Q: What does HSE06 give for the O vacancy paired with Ge-site Si (V_O–Si_Ge) in rutile GeO2 (P4_2/mnm)?
A: The μ_spin(q = +2) is 0 μB and the μ_spin(q = 0) is 0 μB.

Q: What does HSE06+SOC give for p-type conduction in triclinic PdK4P2S8 (P-1)?
A: The highest power factor normalised by the relaxation time at 300 K is 7.9 ×10¹⁰ W/(m K² s), the highest power factor normalised by the relaxation time at 600 K is 11 ×10¹⁰ W/(m K² s) and the highest power factor normalised by the relaxation time at 900 K is 12 ×10¹⁰ W/(m K² s).

Q: What does r2SCAN give for dugganite-type V2Zn3Pb3TeO14?
A: The effective mass of electrons in the (001) plane is 0.74 m_e and the electron effective mass along c is 0.58 m_e.

Q: What does PBEsol give for Co substituting for Cu in SrCuBi (P63/mmc) (1 in 8) (remark: doubtful: the cell isn't fully relaxed)?
A: The net μ_spin per cell is 1.432 μB and the highest spin moment of any atom is 1.302 μB.

Task: estimate the r²SCAN+rVV10 result for cubic ZnSe(110) covered by hexagonal TaB2(0001) (remark: this method failed a lab check: work of separation).
Answer: W_sep 2.34 J/m²

Task: estimate the r²SCAN+rVV10 result for orthorhombic TaRhS4 (tantalum rhodium sulfide) (Pmn2_1).
Answer: conduction-band effective mass 1.20 m_e

Q: What does r2SCAN give for cubic LiScNiSi (lithium scandium nickel silicide) (F-43m)?
A: The me* (DOS) is 3.9 m_e, the effective density of states for electrons at T = 300 K is 1.9e+20 per cm³, the gap to the next-higher conduction band is 1.45 eV, the mh* is 0.45 m_e, the effective hole mass for density of states calculations is 2.4 m_e and the effective valence band density of states (300 K) is 9.6e+19 per cm³.

Task: estimate the HSE06 result for triclinic C12H8CuMo3N4O11 (P-1).
Answer: maximum absolute local magnetic moment on Cu (atomic-sphere integration) 0.75 μB

Q: What does r2SCAN give for monoclinic ordered Cs0.5Rb0.25K0.25CdP (C2/m) (ε_biax = +2% in the (010) plane, all other strains zero)?
A: The conduction-band effective mass is 0.07 m_e.

Task: estimate the r²SCAN with HSE06 band edges result for a Tm substitutional on Sn in SnGeO$_4$ (Cmmm) (remark: further charges may be stable).
Answer: spectral width of the emission at T = 300 K (e⁻ capture, initial q = 0) 0.66 eV

Q: What does r²SCAN+rVV10 with HSE06 band edges give for a Tl antisite on the Se site (Tl_Se) in monoclinic Tl2HfSe3 (thallium hafnium selenide) (P2_1/m) (Wyck. 2e, frac. coords [0.45, 0.25, 0.29]) (remark: further charges may be stable)?
A: The number of unpaired spins in charge state +3 is 0.00, the number of unpaired spins in charge state +2 is 1, the number of unpaired spins in charge state -2 is 1 and the number of unpaired spins in charge state -3 is 0.00.

Q: What does HSE06+D3(BJ) give for C28H20N2O4 (C2/c)?
A: The calculated lowest direct band-gap energy E_dir is 1.910 eV.